compound, space group, theory, result
monoclinic FeSrO2I, "C2/m, #12", r²SCAN+U, unit cell volume 467.4 Å³; number of atoms in the cell 20; volume per atom 23.37 Å³
tetragonal TiK2Br6, "I4/m, #87", LDA, unit cell volume (Z = 2) 495.7 Å³
orthorhombic CrTeCl, "Pmmn, #59", r²SCAN+rVV10, unit cell volume 146.6 Å³; number of formula units Z 2; volume per atom 24.44 Å³
hexagonal KV3O12Se2, "P6_3, #173", r²SCAN, unit cell volume (36 atoms) 504.0 Å³
C6H4BO2Br, C2/c, r²SCAN+rVV10, unit cell volume (56 atoms) 641.8 Å³; volume per atom 11.46 Å³
hexagonal InK2As, "P6_3/mmc, #194", PET-MAD-S 1.6 (machine-learned potential), unit cell volume (8 atoms) 257.0 Å³
Li3Sb, P4/mmm, PBEsol, unit cell volume 71.68 Å³; number of formula units Z 1
monoclinic AgCuY2Se4, "Pm, #6", r²SCAN, unit cell volume 197.1 Å³; number of formula units Z 1